monoclinic BaB2Se4 (Cc), H_i; DFT-HSE06; (1+/1-) thermodynamic transition level above the valence band edge 1.07 eV; (1+/1-) thermodynamic transition level below the conduction band edge 1.86 eV
w-AlN, Zn_Al–v_Al complex; DFT-HSE06 (remark: Zn_Al–v_Al(+1) can rearrange into a lower defect; Zn_Al–v_Al can rearrange into a lower defect); (1+/0) thermodynamic transition level above the valence band edge 0.52 eV; donor ionization energy (1+/0) 5.08 eV
(010) beta-LaS2 surface, S-terminated, with La beneath, from the bulk band edges; DFT-r2SCAN; CBM depth below vacuum 4.7 eV
monoclinic Fe4RhIr (C2/m), Ir-193 Moessbauer spectrometry; DFT-r2SCAN; δ(Ir) relative to metallic Ir 0.31 mm/s
In3GeO6 (Cmc21); DFT-r2SCAN; closest Ge–O contact distance 1.77 Å; closest In–O contact distance 2.17 Å
tetragonal YMn2Si2C (P4/mmm), double counting: fixed, bands: r2scan, kelvin: 600; r2SCAN+DMFT at 600 K with a fixed double counting; magnetic-ion share of the DMFT DOS at the gap edge where that share is smaller (0 if gapless or if a wide band sets the gap) 0.00 %
monoclinic AgZnNbO4 (C2), C2 ordering; DFT-PBEsol; volume per atom 12 Å³/atom
Cu5Si2 (Cmcm); DFT-r2SCAN; R(450 nm) 48 %; R(550 nm) 67 %; R(633 nm) 85 %; R(650 nm) 86 %
monoclinic Sr2Cu2HfSe5 (C2/m); r2SCAN shifted to the HSE06 gap; static index of refraction (electronic only) 2.82; high-frequency dielectric constant 7.96; real refractive index (589 nm) 3.08; birefringence Δn at long wavelengths 0.265; 589 nm birefringence 0.525; direct absorption edge (α = 1 μm⁻¹) 1.06 eV
monoclinic Al2O3 (C2/m); GW (G0W0@r2SCAN); calculated band gap 8.2 eV; vs experimental value: band gap = 7.4 eV (θ)
GaSn2Bi (R3m); r2SCAN+rVV10; worst-axis resistivity scaling figure of merit ρ0 × λ 14.3 ×10⁻¹⁶ Ω m²
I-42d CuAlS2(101) on P-4m2 AlInP2(100) [zincblende (110)]; r2SCAN+rVV10; separation work 1.12 J m-2; shortest interfacial contact distance 2.18 Å; interface dipole barrier 0.01 eV
tetragonal LaCu2Ga2 (P4/nmm); HSE12; DOS near EF (about ±0.2 eV) 0.470 states/eV per atom
triclinic ordered Hf0.75Zr0.25O2 (P1), Nd_Zr; DFT-HSE06 (remark: further charges may be stable; 4f levels left out); (1+/1-) thermodynamic transition level above the valence band edge 0.63 eV; (1+/1-) thermodynamic transition level below the conduction band edge 5.15 eV
Cd(BH4)2 (P42nm); DFT-r2SCAN; m*_DOS (electrons) 0.43 m0; Nc at 300 K 7e+18 cm⁻³; CB1–CB2 separation 1.30 eV; effective hole mass 1.7 m0; density of states effective mass of holes 3.2 m0; hole effective density of states (Nv) at 300 K 1.4e+20 cm⁻³
chalcopyrite ZnSnAs2 (I-42d); r2SCAN + spin-orbit coupling (remark: The undoped crystal's own electrons and holes change the coefficient by 10 μV/K or more up to 10¹⁸ per cm³ at 600 K and up to 10¹⁹ at 900 K, and the second set's often at heavier doping and lower temperature too. Those values, of which some even have their sign reversed, hang on the gap, and on giving electrons and holes the same relaxation time. r2SCAN usually makes a gap too narrow. HSE06 gives these bands a gap of 0.71 eV); undoped Seebeck coefficient at 300 K in the density-of-states scattering model -442 uV/K; undoped Seebeck coefficient at 600 K in the density-of-states scattering model -200 uV/K; undoped Seebeck coefficient at 900 K in the density-of-states scattering model -130 uV/K
hexagonal Sc6AlSb2 (P-62m); DFT-r2SCAN; logarithmic derivative of the magnetic moment with respect to volume 0.29; bulk modulus 72.9 GPa
LiMg2GaS4 (I-42m); DFT-PBEsol; lowest zone-center optical phonon frequency (negative if imaginary) 114.4 cm⁻¹; average ε∞ 4.506; polarization-averaged long-wavelength refractive index 2.123; optical anisotropy Δn (ne − no) 0.035
orthorhombic Ba2Ru2RhAuB4 (C222); DFT-r2SCAN; lowest zone-center optical phonon frequency (negative if imaginary) 74.64 cm⁻¹
monoclinic SrTiSi2O7 (C2); DFT-r2SCAN; electric field gradient (EFG) Vzz at strontium nuclei 12.1 ×10²¹ V/m²; (Vxx − Vyy)/Vzz at the Sr site 0.82; magnitude of CQ(Sr) 89.3 MHz; highest Sr NQR frequency 14.0 MHz; electric field gradient (EFG) Vzz at titanium nuclei -5.17 ×10²¹ V/m²; (Vxx − Vyy)/Vzz at the Ti site 0.10
In17CrMo3O36 (P1); DFT-r2SCAN; E_f -1.9 eV/atom
B1 MgO(100) on top of cubic Ge(100), lattice match 3; r2SCAN+rVV10 with HSE06 band edges; VBO (MgO relative to Ge) -2.17 eV; CBO (MgO relative to Ge) 3.85 eV; vs experimental value: the interface of Ge with MgO: valence band offset = 3.68 eV (Ge's edge is the higher, MgO film on n-type Ge(001), XPS core-level), conduction band offset = 3.48 eV (MgO's edge is the higher, from measured valence offset and band gaps 7.83 and 0.67 eV, XPS core-level)
Gd3Ga5O12 garnet; HSE06, on the structure from r2SCAN, of the electrons alone, at long wavelengths; optical birefringence from the HSE06 hybrid functional 0.000; refractive index from the HSE06 hybrid functional 1.935; vs experimental value: refractive index = 1.97 (garnet, single crystal, at 589 nm)
rhombohedral La3YO6 (R-3), La_Y, 3b site (0, 0, 0.5); DD-RSH-CAM; acceptor ionization energy (0/1-) 5.99 eV; (0/1-) thermodynamic transition level below the conduction band edge 0.71 eV; (1-/2-) thermodynamic transition level above the valence band edge 6.37 eV; (1-/2-) thermodynamic transition level below the conduction band edge 0.33 eV